Computed values

We ran PBEsol on orthorhombic BaTiMnAs₂O in Pmmm, No. 47 and found that its unit-cell volume (6 atoms) is 111.3 Å³.

When orthorhombic Rb₂CuPo₂ in Ibam, No. 72 is calculated with PBEsol, the cell volume is 774.7 Å³ and the number of atoms in the cell is 20.

When tetragonal NaBaP in P4/nmm, No. 129 is calculated with r2SCAN+rVV10, the unit cell volume is 167.9 Å³, the number of atoms in the cell is 6 and the volume per atom is 27.98 Å³.

When CaNi4In2Sn in R-3m is calculated with HSE06, the unit-cell volume (hexagonal axes) is 403.5 Å³, the number of formula units Z is 3 and the volume per atom is 16.81 Å³.

When cubic Ti₂Ru₆B in Fm3̄m, No. 225 is calculated with r²SCAN, the volume of the conventional unit cell is 484.6 Å³ and the number of atoms in the cell is 36.

We ran r²SCAN on cubic Li₂IrAg in Fm3̄m, No. 225 and found that its cell volume V (16 atoms) is 210.2 Å³.

We ran HSE06 on monoclinic TiTe₂O₆ in C2, No. 5 and found that its unit cell volume (18 atoms) is 325.3 Å³ and its volume per atom is 18.07 Å³.

We ran r2SCAN+rVV10 on monoclinic KFeSe₂ in C2/c, No. 15 and found that its unit-cell volume is 1748 Å³ and its number of formula units Z is 16.

When triclinic MgPdI₄ in P1̄, No. 2 is calculated with LDA, the cell volume V (Z = 1) is 188.7 Å³.

We ran rVV10 on monoclinic PbMn₂I₆ in C2/m, No. 12 and found that its cell volume (18 atoms) is 668.0 Å³ and its volume per atom is 37.11 Å³.

When Nb6VAl in Pm-3 is calculated with PET-MAD-S 1.6 (machine-learned potential), the unit-cell volume is 140.2 Å³ and the number of formula units Z is 1.

We ran r²SCAN on hexagonal TaV₂N₃ in P6̄m2, No. 187 and found that its unit cell volume (Z = 1) is 55.94 Å³ and its volume per atom is 9.324 Å³.

We ran HSE06 on rhombohedral In₂Al₂AsSb₃ in R3m, No. 160 and found that its cell volume V (hexagonal axes) is 730.1 Å³ and its number of formula units Z is 3.

We ran PBE+D3 on tetragonal Mg₃ZnS₄ in P4/mmm, No. 123 and found that its unit cell volume is 137.6 Å³ and its number of formula units Z is 1.

We ran HSE06+D3(BJ) on monoclinic Bi₂Sb₂S₂Te₃Se in Cm, No. 8 and found that its volume of the conventional unit cell is 560.8 Å³, its number of formula units Z is 2 and its volume per atom is 28.04 Å³.

We ran WC on tetragonal BaCu₂Si₂N in I4/mmm, No. 139 and found that its unit cell volume is 196.5 Å³ and its number of atoms in the cell is 12.

We ran r²SCAN on cubic GeTe in Fm-3m and found that its volume of the unit cell is 212.7 Å³ and its number of formula units Z is 4.

When tetragonal lithium zinc orthophosphate (LiZnPO₄) in I4̄, No. 82 is calculated with HSE06, the volume of the unit cell is 167.6 Å³ and the number of atoms in the cell is 14.

We ran PET-MAD-S 1.6 (machine-learned potential) on K2In3Ga3 in R3m and found that its unit cell volume (hexagonal axes) is 660.5 Å³ and its number of formula units Z is 3.

We ran rVV10 on trigonal Sn₂P₂Te₅ in P3̄m1, No. 164 and found that its volume of the unit cell (9 atoms) is 268.1 Å³ and its volume per atom is 29.79 Å³.

When fluorite calcium difluoride is calculated with AFQMC, the volume of the conventional unit cell is 161.6 Å³ and the number of formula units Z is 4.

When monoclinic Cu₂TcO₄Cl₃ in P2₁, No. 4 is calculated with r²SCAN, the conventional cell volume is 388.4 Å³ and the number of atoms in the cell is 20.

When FeNi3Pd in P-1 is calculated with r²SCAN, the cell volume V (Z = 2) is 117.9 Å³.

We ran PBEsol on NbP2 in P6/mmm and found that its volume of the conventional unit cell (3 atoms) is 43.09 Å³.